First-principles data

r2SCAN meta-GGA predicts that Zr2CaTeO8 (space group Cmmm) has a constant-volume heat capacity at 50 K of 29 J/(mol K), a constant-volume heat capacity at 100 K of 86 J/(mol K), a constant-volume heat capacity at 200 K of 176 J/(mol K), a constant-volume heat capacity at 298 K of 224 J/(mol K), a constant-volume heat capacity at 600 K of 276 J/(mol K) and a constant-volume heat capacity at 1000 K of 290 J/(mol K).